Simulation summary

Pd$_{5}$Pt$_{2}$ (space group C2/m), -2% biaxial strain in the (001) plane by DFT-r2SCAN => lattice parameter a 8.588 angstrom, cell length b 3.842 angstrom, unit cell dimension c 6.378 angstrom, mass per unit volume 14.70 g/cm^3, mean NN distance 2.719 angstrom, shortest bond length from Pd to its first coordination sphere 2.718 angstrom
GeS$_{2}$ (germanium disulfide) (space group P4$_{2}$/nmc), missing S atom (v$_\text{S}$) by r2SCAN+rVV10 with HSE06 band edges => zero-phonon energy for hole capture at a centre of charge -1 1.57 eV, d$_{FC}$ (hole capture, initial charge state -1) 0.32 eV, avg. phonon energy (h⁺ capture at q = -1) 34 meV, Huang–Rhys factor S (lower bound, hole capture, q = -1) 9.5, classical NMP hole-capture barrier (initial charge state -1) 1.22 eV, PL band maximum ħω_max for radiative capture of a VBM hole in charge state -1 1.25 eV